Simulation summary

Compound & Space group & Method & Net moment [μB/atom] \\
\hline
Cs2P2S6 & Immm, no. 71 & HSEsol & 0.0 \\
NiPSi3 & P-3m1, no. 164 & r²SCAN & 0.0 \\
Sc2Si3Zr3 & P63/mcm, no. 193 & GGA-PBE & 0.0 \\
CrFe2O6V & R3, no. 146 & r²SCAN & 0.5 \\
Li2P2ReRu & P-4m2, no. 115 & r²SCAN & 0.0 \\
chromium(II) oxide & R-3m, no. 166 & r²SCAN & 0.0 \\
LiPdTi2 & Fm-3m, no. 225 & GGA-PBE & 0.4 \\
Sr2CrTiO6 & P4/mbm & r²SCAN & 0.0 \\
CaNiGe2 & Cmcm & r²SCAN & 0.0 \\
Mg2B2O5 & P-1 & r²SCAN & 0.0 \\
Cd2PoTe & I-42d, no. 122 & r2SCAN+rVV10 & 0.0 \\
BaCuSi2P3 & P21/m & r2SCAN+rVV10 & 0.0 \\